Calculated properties

At the DFT (r2SCAN) level, Mn2Rh (Pnma) shows an energy above hull of 0.0 meV/atom, a cohesive energy of 4.35 eV/atom, a states at Fermi level of 0.39 per eV per atom, an unenhanced Sommerfeld coefficient of 2.76 mJ/(mol K²) and a density of 8.41 g/cm³.
According to DFT (r2SCAN), Sc3CoCu2 (Cmmm) has an energy above hull of 11 meV/atom, a cohesive energy of 4.37 eV/atom, a states at Fermi level of 0.64 per eV per atom, an unenhanced Sommerfeld coefficient of 9.06 mJ/(mol K²) and a density of 5.37 g/cm³.
At the DFT (r2SCAN) level, Pd8SnP2 (C2/m) shows an energy above hull of 21 meV/atom, a cohesive energy of 4.41 eV/atom, a states at Fermi level of 0.38 per eV per atom, an unenhanced Sommerfeld coefficient of 9.9 mJ/(mol K²), a density of 10.17 g/cm³ and a formation energy with spin-orbit coupling of -0.511 eV/atom.
According to DFT (r2SCAN), Tc2SbO6 (C2/c) has an energy above hull of 38 meV/atom, a cohesive energy of 5.14 eV/atom, a states at Fermi level of 0.12 per eV per atom, an unenhanced Sommerfeld coefficient of 2.43 mJ/(mol K²), a density of 6.35 g/cm³ and a formation energy with spin-orbit coupling of -1.569 eV/atom.